Simulation summary

When p-type conduction in Cs₃BP₂ in C2/c, no. 15 is calculated with HSE06 + SOC, the Seebeck coefficient S at T = 600 K and doping concentration 1e+18 cm⁻³ is 780 uV/K, the Seebeck coefficient S at T = 600 K and doping concentration 1e+19 cm⁻³ is 582 uV/K, the Seebeck coefficient S at T = 600 K and doping concentration 1e+20 cm⁻³ is 384 uV/K and the Seebeck coefficient S at T = 600 K and doping concentration 1e+21 cm⁻³ is 187 uV/K. When Sn2O3 in R-3 is calculated with r2SCAN with independent particles and HSE06's gap, where absorption reaches 1 per μm, the absorption onset (α = 1 μm⁻¹) is 3.56 eV. We ran MACE-MPA-0 (machine-learned potential) on PbCaS2 in R-3m and found that its lowest optical phonon frequency at Γ (imaginary shown as negative) is 56.81 cm^-1. When Mo₂ScYC₃ in Cm, no. 8 is calculated with r2SCAN, the average Bader volume of Y is 14.1 Å3, the average Bader volume of Sc is 10.7 Å3, the average Bader volume of Mo is 16.3 Å3 and the average Bader volume of C is 13.6 Å3. When Ba₃TeO₆ in R-3, no. 148 is calculated with r2SCAN, the single-axis rms displacement u_rms (Ba, 0 K) is 0.038 Å, the single-axis rms displacement u_rms (Te, 0 K) is 0.031 Å and the single-axis rms displacement u_rms (O, 0 K) is 0.062 Å. When MgPtF6 in R-3 (at 300 K) is calculated with r2SCAN, the median mean free path Λ of thermal energy carriers is 36 nm, the median phonon group velocity (heat-carrying modes) is 2.8 km s⁻¹ and the τ_median of heat-conducting phonons is 13 ps. We ran PET-OMat-S (machine-learned potential) on Ni₂WSi₃ in R3m, no. 160 and found that its heat of formation is -0.14 eV atom⁻¹. We ran r2SCAN on Fe₂NiO₄ in Imma, no. 74 and found that its average volume per atom is 10.3 Å3/atom. We ran r2SCAN with HSE06 band edges on Ga on Cu's site in CuCdGaS3 in Cm (in the growth that favours it most) (remark: further charges may be stable) and found that its E_form at the VBM (q = +2) is -0.76 eV and its E_form at the VBM (q = 0) is 1.67 eV. When Hf2In in I4/mmm is calculated with r2SCAN, the CIELAB lightness L* is 79, the CIELAB a* (+ red, − green) is -2, the b* is 4 and the chroma C* is 4. When V2Ru in P-3m1 is calculated with RPA@PBEsol (remark: doubtful: it includes the strain energy of another functional's geometry), the heat of formation is -0.34 eV atom⁻¹. We ran r2SCAN on Zr2NbC3 in Pnma and found that its average Bader volume of Zr is 11.1 Å3, its average Bader volume of Nb is 11.6 Å3 and its average Bader volume of C is 13.5 Å3.